Simulation summary

1. RhCrGaO6 (space group P42nm, No. 102): r2SCAN meta-GGA hull distance 86 meV atom⁻¹, cohesive energy (E_coh) 4.76 eV atom⁻¹, density of states at the Fermi energy 0.28 per eV per atom, bare linear specific-heat coefficient γ_b 5.85 mJ/(mol K²), volumetric mass density 5.96 g cm⁻³
2. CoNbP (space group Pnma, No. 62): r2SCAN meta-GGA isochoric molar heat capacity at 50 K 8.1 J/(mol K), isochoric molar heat capacity at 100 K 31.2 J/(mol K), isochoric molar heat capacity at 200 K 56.4 J/(mol K), isochoric molar heat capacity at 298 K 65.4 J/(mol K), isochoric molar heat capacity at 600 K 72.3 J/(mol K), isochoric molar heat capacity at 1000 K 73.8 J/(mol K)
3. Pd6Ca2SiB (space group R-3m, No. 166): r2SCAN meta-GGA hull distance 55 meV atom⁻¹, cohesive energy (E_coh) 4.64 eV atom⁻¹, density of states at the Fermi energy 0.35 per eV per atom, bare linear specific-heat coefficient γ_b 8.2 mJ/(mol K²), volumetric mass density 7.31 g cm⁻³
4. Sc2Fe3Rh (space group P63/mmc): r2SCAN meta-GGA hull distance 78 meV atom⁻¹, cohesive energy (E_coh) 4.95 eV atom⁻¹, density of states at the Fermi energy 0.53 per eV per atom, bare linear specific-heat coefficient γ_b 7.56 mJ/(mol K²), volumetric mass density 6.56 g cm⁻³
5. In2AuSc3 (space group P4/mmm, No. 123): r2SCAN meta-GGA hull distance 30 meV atom⁻¹, cohesive energy (E_coh) 4.02 eV atom⁻¹, density of states at the Fermi energy 0.60 per eV per atom, bare linear specific-heat coefficient γ_b 8.46 mJ/(mol K²), volumetric mass density 7.25 g cm⁻³, formation energy with SOC -0.650 eV atom⁻¹
6. La2MnCo3As4 (space group P-4m2): r2SCAN meta-GGA hull distance 100 meV atom⁻¹, cohesive energy (E_coh) 4.45 eV atom⁻¹, density of states at the Fermi energy 0.37 per eV per atom, bare linear specific-heat coefficient γ_b 8.7 mJ/(mol K²), volumetric mass density 7.63 g cm⁻³
7. Au9Pd2La3 (space group Immm, No. 71): r2SCAN meta-GGA hull distance 43 meV atom⁻¹, cohesive energy (E_coh) 4.33 eV atom⁻¹, density of states at the Fermi energy 0.33 per eV per atom, bare linear specific-heat coefficient γ_b 11.1 mJ/(mol K²), volumetric mass density 13.33 g cm⁻³, formation energy with SOC -0.706 eV atom⁻¹
8. alpha-V4As3 (space group Cmcm, No. 63): r2SCAN meta-GGA hull distance 23 meV atom⁻¹, cohesive energy (E_coh) 4.51 eV atom⁻¹, density of states at the Fermi energy 0.51 per eV per atom, bare linear specific-heat coefficient γ_b 8.40 mJ/(mol K²), volumetric mass density 6.62 g cm⁻³
9. NbMg2O3 (space group C2/m, No. 12), on the lattice of Mg2VO3: PBEsol+DMFT Sommerfeld coefficient γ 2.892 mJ/(mol K²)
10. Mo2WV (space group Fm-3m, No. 225): r2SCAN meta-GGA hull distance 0.0 meV atom⁻¹, cohesive energy (E_coh) 6.09 eV atom⁻¹, density of states at the Fermi energy 0.47 per eV per atom, bare linear specific-heat coefficient γ_b 4.48 mJ/(mol K²), volumetric mass density 11.74 g cm⁻³, formation energy with SOC -0.104 eV atom⁻¹
11. a-Ge21Se68Te11: r2SCAN+rVV10 (remark: a learned potential made the glass) S_vib at T = 300 K 5.08 k_B per atom, vibrational zero-point energy 26.4 meV atom⁻¹
12. ScAg6F12 (space group R-3, No. 148): r2SCAN meta-GGA hull distance 9 meV atom⁻¹, cohesive energy (E_coh) 3.56 eV atom⁻¹, density of states at the Fermi energy 0.35 per eV per atom, bare linear specific-heat coefficient γ_b 15.6 mJ/(mol K²), volumetric mass density 5.46 g cm⁻³
13. MoMgB4 (space group Immm, No. 71): r2SCAN meta-GGA hull distance 0.0 meV atom⁻¹, cohesive energy (E_coh) 5.70 eV atom⁻¹, density of states at the Fermi energy 0.22 per eV per atom, bare linear specific-heat coefficient γ_b 3.06 mJ/(mol K²), volumetric mass density 5.13 g cm⁻³
14. Pd8Se (space group I4/mmm): r2SCAN meta-GGA hull distance 75 meV atom⁻¹, cohesive energy (E_coh) 3.95 eV atom⁻¹, density of states at the Fermi energy 1.32 per eV per atom, bare linear specific-heat coefficient γ_b 27.99 mJ/(mol K²), volumetric mass density 11.32 g cm⁻³
15. TiAlCa2Si2O9F (space group P1, No. 1): r2SCAN meta-GGA vibrational entropy at 50 K 10 J/(mol K), vibrational entropy at 100 K 46 J/(mol K), vibrational entropy at 200 K 149 J/(mol K), vibrational entropy at 298 K 243 J/(mol K), vibrational entropy at 600 K 467 J/(mol K), vibrational entropy at 1000 K 656 J/(mol K)
16. Ca3Tl4O9 (space group C2/m, No. 12), temperature: 300: self-consistent phonons (a learned potential corrected by r2SCAN+rVV10, on DFT's structure as the potential relaxed it when warm) vibrational free energy at 300 K from SCPH with an r2SCAN-corrected potential 11.8 meV atom⁻¹, vibrational entropy at 300 K by SCPH in a potential corrected to r2SCAN 400 J/(mol K), SCPH stabilisation temperature with a machine-learned force field corrected to the r2SCAN level 0.0 K, lattice anharmonicity σ at 300 K (SCPH with an r²SCAN-corrected force field, zero-point effects omitted) 0.25
17. C10H18N2O6Zn2 (space group P21/c): r2SCAN+rVV10 isochoric molar heat capacity at 50 K 61 J/(mol K), isochoric molar heat capacity at 100 K 137 J/(mol K), isochoric molar heat capacity at 200 K 247 J/(mol K), isochoric molar heat capacity at 298 K 342 J/(mol K), isochoric molar heat capacity at 600 K 574 J/(mol K), isochoric molar heat capacity at 1000 K 730 J/(mol K)
18. MnZrAs2O8 (space group I-4m2, No. 119): r2SCAN+U vibrational entropy at 50 K 11 J/(mol K), vibrational entropy at 100 K 50 J/(mol K), vibrational entropy at 200 K 143 J/(mol K), vibrational entropy at 298 K 222 J/(mol K), vibrational entropy at 600 K 395 J/(mol K), vibrational entropy at 1000 K 539 J/(mol K)
19. Ta2V (space group I4/mmm): r2SCAN meta-GGA frequency of the lowest Γ-point optical mode (negative values denote imaginary frequencies) 136.5 cm^-1, mean coefficient of linear thermal expansion at T = 300 K 7.133 ppm/°C, overall Grueneisen parameter (T = 300 K) 1.697, C_p at 300 K 75.57 J/(mol K), absolute entropy at 298.15 K 113.79 J/(mol K)
20. Th2Ni17-type Fe17Lu2: r2SCAN meta-GGA hull distance 29 meV atom⁻¹, cohesive energy (E_coh) 4.64 eV atom⁻¹, density of states at the Fermi energy 0.53 per eV per atom, bare linear specific-heat coefficient γ_b 23.8 mJ/(mol K²), volumetric mass density 8.43 g cm⁻³ [measured: density 8.536 g/cm³ (Th2Ni17 type, X-ray density)]
21. amorphous 26.7Ta2O5-26La2O3-47.3HfO2 (mol%): r2SCAN+rVV10 (remark: a learned potential made the glass) S_vib at T = 300 K 2.66 k_B per atom, vibrational zero-point energy 64.3 meV atom⁻¹
22. Bi5Co5Nb4 (space group I-4, No. 82): r2SCAN meta-GGA vibrational entropy at 50 K 46 J/(mol K), vibrational entropy at 100 K 153 J/(mol K), vibrational entropy at 200 K 335 J/(mol K), vibrational entropy at 298 K 462 J/(mol K), vibrational entropy at 600 K 697 J/(mol K), vibrational entropy at 1000 K 874 J/(mol K)
23. Al4Pt3Y2Si (space group P-4m2, No. 115): r2SCAN meta-GGA hull distance 96 meV atom⁻¹, cohesive energy (E_coh) 5.47 eV atom⁻¹, density of states at the Fermi energy 0.55 per eV per atom, bare linear specific-heat coefficient γ_b 13.0 mJ/(mol K²), volumetric mass density 8.21 g cm⁻³, formation energy with SOC -1.030 eV atom⁻¹
24. WCl3 (space group P1, No. 1): r2SCAN+U+rVV10 isochoric molar heat capacity at 50 K 27.2 J/(mol K), isochoric molar heat capacity at 100 K 55.6 J/(mol K), isochoric molar heat capacity at 200 K 82.4 J/(mol K), isochoric molar heat capacity at 298 K 91.2 J/(mol K), isochoric molar heat capacity at 600 K 97.6 J/(mol K), isochoric molar heat capacity at 1000 K 98.8 J/(mol K)